First-principles data

We ran PBEsol on ZnMg5O6 in P-6m2 (-1% biaxial strain in the (11-20) plane) and found that its energy relative to the unstrained cell is 1.349 meV/atom and its mean in-plane stress, positive in tension is -1.804 GPa.